First-principles data

| Compound | Space group | Functional | Result |
|---|---|---|---|
| K4V7O16 | Cm | r2SCAN+U | formation enthalpy -2.39 eV/atom |
| Cd2TiSnO6 | R3 | PBE | computed energy gap 2.06 eV |